First-principles data

r2SCAN+U predicts that Ce₄CBr₄Cl (space group C2/m, no. 12) has a total spin moment of 0.63 μB per formula unit. r²SCAN gives AgAuBe₆₈ (space group P6̄, no. 174) a net moment of 0.00 μB/formula unit. GGA-PBE gives Ba₃Fe₂O₆ (space group I4/mmm, no. 139) (remark: other calculations of this phase find no net moment) a magnetic moment of 8.65 μB per formula unit. HSE06 predicts that Fe₆SnGe (space group P4/mmm, no. 123) has a magnetic moment of 17.51 μB/formula unit. HSEsol gives Cu₂CdGeTe₄ (space group I4̄2m, no. 121) a total spin moment of 0.00 μB per formula unit. rVV10 predicts that VSnS₂Te₂ (space group P3m1, no. 156) (remark: another spin order may be lower) has a total spin moment of 1.08 μB per formula unit. r2SCAN+rVV10 gives Ga₂SnTe (space group R3m, no. 160) a magnetic moment per formula unit of 0.00 μB. r²SCAN predicts that titanium(IV) oxide (space group P4₁2₁2, no. 92) has a total magnetic moment per formula unit of 0.00 μB. r²SCAN predicts that CoRuAlSi (space group Pmma, no. 51) has a total spin moment of 0.00 μB/formula unit. r²SCAN gives La8Ni3CoO16 (space group C2/m) (remark: the magnetic order is undecided) a net magnetic moment of 1.00 μB per formula unit. r2SCAN+rVV10 predicts that NaMo3Se3 (space group P63/m) has a net moment of 0.00 μB/formula unit. vdW-DF-cx gives CuBi (space group Pmma, no. 51) a magnetic moment of 0.00 μB/formula unit. rev-vdW-DF2 predicts that NdYC (space group R3̄m, no. 166) (remark: 4f moments left out) has a total magnetic moment of 0.00 μB per formula unit. r²SCAN gives Li₃W₂N₄ (space group P6̄m2, no. 187) (remark: the magnetic order is undecided) a net magnetic moment of 0.23 μB/formula unit. r²SCAN predicts that Y₃BiRu₄O₁₄ (space group R3̄m, no. 166) has a net magnetic moment of 0.00 μB per formula unit. PBEsol+U predicts that CeScSi (space group I4/mmm, no. 139) has a magnetic moment of 1.03 μB per formula unit. LDA gives HfFe₄Ag (space group F4̄3m, no. 216) a total magnetic moment of 5.47 μB/formula unit. r²SCAN predicts that LuRu₂Si₂ (space group I4/mmm, no. 139) has a total magnetic moment of 0.00 μB/formula unit. r2SCAN+rVV10 predicts that CuIn7Ga8Sb16 (space group I-42m) has a magnetic moment of 0.00 μB/formula unit. r²SCAN gives Fe₃Al₄ (space group C2/m, no. 12) (remark: the magnetic order is undecided) a total spin moment per formula unit of 0.00 μB. r2SCAN+rVV10 gives Li₄P₂Se₆ (space group C2/m, no. 12) a total magnetic moment of 0.00 μB/formula unit. r²SCAN predicts that Hg₂Mo₂O₇ (space group P2/c, no. 13) has a magnetic moment per formula unit of 0.00 μB. r2SCAN+rVV10 predicts that Cs₆AuCd (space group Amm2, no. 38) (remark: the magnetic order is undecided) has a total spin moment of 0.65 μB/formula unit. PBEsol+SOC gives NpAlGa (space group P6/mmm, no. 191) (remark: another spin order may be lower) a total spin moment of 2.98 μB/formula unit. GGA-PBEsol predicts that Ca₉ReO₉ (space group P4/nmm, no. 129) has a total magnetic moment per formula unit of 0.00 μB. r²SCAN gives NaFe₂Zn₂As₃ (space group P2/c, no. 13) a magnetic moment of 0.00 μB per formula unit. HSE06 gives AgCd2GaO4 (space group I-42m) a net moment of 0.00 μB/formula unit. GGA-PBE predicts that Ga₂SiSe (space group I4̄2d, no. 122) has a total spin moment of 0.00 μB per formula unit. r2SCAN+rVV10 predicts that Sm₂Te₅ (space group Cmcm, no. 63) (remark: 4f moments left out) has a total magnetic moment of 0.00 μB per formula unit. GGA-PBEsol predicts that MgTi (space group Cmme, no. 67) has a net moment of 0.00 μB/formula unit. r²SCAN gives Al₂Si₂O₇ (space group P2₁/c, no. 14) a magnetic moment of 0.00 μB/formula unit. r2SCAN+rVV10 predicts that Li₅Pb₆ (space group Immm, no. 71) has a net moment of 0.00 μB/formula unit.